Computed values

With r²SCAN, we obtain for KSbTe2 (P4mm) a unit cell volume of 158.1 Å³ and a number of formula units Z of 1.